Formula  Space group  Functional  Result
Sn4S2SeTe  Pmmm  r²SCAN  unit cell volume 218.6 Å³; number of formula units Z 1; volume per atom 27.32 Å³
SrMgGa2Al  I-4m2  r²SCAN  unit cell volume 221.7 Å³; number of formula units Z 2
CaWO4  P2/c  r²SCAN  unit cell volume (Z = 2) 152.5 Å³; volume per atom 12.71 Å³
Pd9HgTlPb  I4mm  r²SCAN  unit cell volume 396.0 Å³; number of atoms in the cell 24; volume per atom 16.50 Å³